Computed values

* GeSc<sub>2</sub>Te<sub>4</sub> (R-3m): rVV10 calculated bandgap energy 0.7 eV